{"compound": "K2NaAlSb2", "space_group": "Ibam, #72", "method": "r2SCAN+rVV10", "elastic modulus c44 [GPa]": 9.5, "elastic modulus c55 [GPa]": 20.6, "elastic modulus c66 [GPa]": 11.2}